Computed values

Within r²SCAN shifted to the HSE06 gap, LuCuO3 in Pnma, orthorhombic is found to have a refractive index at long wavelengths of 2.77, an electronic permittivity of 7.65, a refractive index at 589 nm of 3.78, a birefringence at long wavelengths of 0.211, a birefringence at 589 nm of 0.792 and an onset of direct absorption at 1 per μm of 1.89 eV.